Computed values

compound & space group & system & theory & remark & result \\
\hline
Hf3O3N2 & Cmcm & Hf vacancy, site 4c at 0 0.19 0.25 & r2SCAN with HSE06 band edges & - & unpaired electrons (charge +2) 0.00; unpaired electrons (charge +1) 1; unpaired electrons (charge 0) 0.00; unpaired electrons (charge -4) 0.00 \\
TiGaAlGe & #129 & - & LDA & - & density 6.07 g/cm³; energy above competing phases 46 meV/atom; states at Fermi level 0.40 per eV per atom \\
La$_{5}$O$_{2}$NS$_{4}$ & #12 & N vacancy (VN) & r2SCAN with HSE06 band edges & further charges may be stable & zero phonon line (electron capture at charge +3) 1.22 eV; relaxation energy (electron capture at charge +3) 0.57 eV; mean phonon energy (electron capture at charge +3) 28 meV; lower bound on the Huang Rhys factor (electron capture at charge +3) 20.7; classical barrier to nonradiative capture (electron capture at charge +3) 0.18 eV; emission peak if radiative (electron capture at charge +3) 0.65 eV \\
BiTeSe$_{3}$ & #11 & positive charge carriers (holes) & HSE06 + SOC & - & Seebeck coefficient at 900 K (doping 1e+18 per cm³) -3 μV/K; Seebeck coefficient at 900 K (doping 1e+19 per cm³) -3 μV/K; Seebeck coefficient at 900 K (doping 1e+20 per cm³) -3 μV/K; Seebeck coefficient at 900 K (doping 1e+21 per cm³) -5 μV/K \\
NbNi$_{8}$ & #139 & (211)-oriented surface & r2SCAN & - & work function 4.42 eV \\
Ti$_{2}$IrGa & #65 & - & r2SCAN & - & absorption of a small sphere in water (400 to 700 nm) 13 μm²/μm³; absorption of a small sphere in water (700 to 1350 nm) 5.1 μm²/μm³ \\
Ag$_{2}$AuAl & #139 & - & r2SCAN & - & reflectance (450 nm) 74 %; reflectance (550 nm) 71 %; reflectance (633 nm) 73 %; reflectance (650 nm) 74 % \\
lithium niobite (LiNbO$_{2}$) & - & -2% uniaxial deformation along [11-20] & r2SCAN+D3(BJ)-ATM & without LO-TO splitting & highest zone-center phonon frequency 731 cm-1 \\
Y$_{3}$Ag$_{2}$Zn$_{9}$ & #71 & (001)-oriented surface, Y termination above 2 Zn & r2SCAN & - & surface energy 1.35 J/m2 \\
NiSeO$_{4}$ (nickel selenate) & #63 & - & r2SCAN+U & - & hole mass (along a) 1.2 m_e; hole mass (along b) 3.0 m_e; hole mass (along c) 4.7 m_e \\
HfTiO$_{4}$ (hafnium titanate) & #88 & O self-interstitial (O$_{i}$) & HSE06 & - & transition level above valence band (+2/0) 0.89 eV; transition level below conduction band (+2/0) 4.08 eV; transition level above valence band (0/-2) 2.47 eV; transition level below conduction band (0/-2) 2.50 eV \\
Ca$_{2}$Pd$_{2}$Sn & #71 & - & HISS & - & calculated band gap 0.00 eV \\
CoTi2Te5 & P-3m1 & - & r2SCAN+rVV10 & - & largest atomic moment 1.48 μB; magnetisation 0.00 T; size of the spin polarisation at Fermi level 0.00 %; lead of parallel spins over the best other order -51 meV per magnetic atom \\
Fe$_{2}$PtGe & #123 & - & r2SCAN + SOC & - & magnetic anisotropy constant 12.6 MJ/m³; magnetic anisotropy energy 2.1 meV per magnetic atom; magnetic anisotropy field 26 T; magnetic hardness parameter 3.23; bound on the energy product 302 kJ/m³; spin magnetisation 1.23 T \\
GdYIn2Al4 & P4/mmm & - & HSE12s & - & density of states within about 0.2 eV of the Fermi level 0.343 states/eV per atom; spin polarisation near the Fermi level -5.99 %; shear modulus (Hill average) 53.33 GPa; Young's modulus (Hill average) 127.7 GPa; elastic constant C11 139.4 GPa; elastic constant C12 35.51 GPa \\
Mg$_{16}$FeAl$_{12}$ & #160 & - & r2SCAN & - & magnetisation 0.053 T; spin polarisation at Fermi level -7 % \\
CaYIn$_{2}$Te$_{4}$ & #10 & - & r2SCAN+rVV10 & - & interband ε2 (3 eV) 9.2; interband ε2 (5 eV) 12 \\
CoPd$_{5}$Si$_{3}$ & #38 & double counting: fixed, bands: r2scan, kelvin: 600 & r2SCAN+DMFT at 600 K with a fixed double counting & - & magnetic ions' share of the states at the poorer edge of the gap by DMFT, taken as 0 if there is no gap or a wide band sets it 0.00 % \\
GaN(0001) contacted by IrSn & - & - & r2SCAN & - & interface energy 1.43 J/m² \\
Ra$_2$CuO$_6$H$_6$ & P2$_1$/c, #14 & - & r2SCAN+U & - & formation energy -1.64 eV/atom \\
Rb$_{2}$AgAuC$_{4}$ & #47 & 1/1 SL & PET-OMAD-S (machine-learned potential) & - & formation energy 0.37 eV/atom \\
AuScSnSe3 & Pnma & - & r2SCAN+rVV10 & - & field gradient Vzz (Sc) 1.77 ×10²¹ V/m²; field gradient's asymmetry (Sc) 0.02; quadrupole coupling size (Sc) 9.43 MHz; highest NQR line (Sc) 2.02 MHz; field gradient Vzz (Sn) 13.9 ×10²¹ V/m²; field gradient's asymmetry (Sn) 0.59 \\
YCo$_{4}$Al & #216 & - & r2SCAN & - & volume 13.9 Å³/atom \\
Sr$_{2}$ZnAs & #38 & - & r2SCAN+rVV10 & - & resistivity times mean free path along worst axis 170 ×10⁻¹⁶ Ω m² \\
LaCoAsN & #129 & - & r2SCAN & - & interband ε2 (3 eV) 10; interband ε2 (5 eV) 7.4 \\
TlBi$_{2}$NpO$_{8}$ & #12 & - & r2SCAN & - & energy above hull 106 meV/atom; cohesive energy 4.46 eV/atom; density 8.55 g/cm³; formation energy with spin-orbit coupling -1.588 eV/atom \\
La$_{2}$Si$_{2}$O$_{7}$(001) on top of GdVO$_{4}$(110) & - & - & r2SCAN+rVV10 with HSE06 band edges & 4f levels left out & valence offset (film less substrate) 0.362 eV; conduction offset (film less substrate) 2.85 eV \\
FeGa$_{2}$Sn & #2 & - & r2SCAN & the magnetic order is undecided & largest atomic moment 2.78 μB; magnetisation 0.36 T; size of the spin polarisation at Fermi level 18 %; lead of parallel spins over the best other order 2 meV per magnetic atom \\
SrSmInBr$_{6}$ & #163 & - & r2SCAN+rVV10 & 4f levels left out & energy above hull 64 meV/atom; density 4.10 g/cm³ \\
melt-quenched amorphous Si$_{0.75}$P$_{0.17}$Mg$_{0.08}$O$_{2.005}$ & - & - & r2SCAN+rVV10 & a learned potential made the glass & density 2.257 g/cm³; Young's modulus 59.055 GPa; mean coordination of the cations 4.025; mean bond length 1.637 Å; formation energy -2.833 eV/atom \\
BaAuTe$_{2}$ & #122 & - & r2SCAN+rVV10 & - & states at Fermi level with spin-orbit coupling 0.22 per eV per atom \\
Rb3Au3As2 & R-3m & - & r2SCAN+rVV10 & - & electrons per atom (filled shells, As 4p) 4.2; band centre from the valence band top (filled shells, As 4p) -1.91 eV \\